Simulation summary

compound  space group  theory  result
ordered Ge0.75Si0.25  #115  GGA-PBEsol  cell volume 87.96 Å³; number of atoms in the cell 4
GaAlIn2Te4  #1  BEEF-vdW  cell volume V 277.7 Å³; number of formula units Z 1
Tl3Pu  #221  LDA  cell volume 98.73 Å³; number of formula units Z 1; volume per atom 24.68 Å³
CdHe2TiF6  Fm-3m  r²SCAN  volume of the conventional unit cell (Z = 4) 546.7 Å³
Hf4C  #221  LDA  volume of the unit cell 89.62 Å³; number of atoms in the cell 5
β-cristobalite SiO2  #122  HSE  unit cell volume (12 atoms) 184.4 Å³
Al2ZnSc3  #123  r²SCAN+rVV10  conventional cell volume 113.0 Å³; number of formula units Z 1
MoTaO4  #109  GGA-PBEsol  unit-cell volume (Z = 4) 271.0 Å³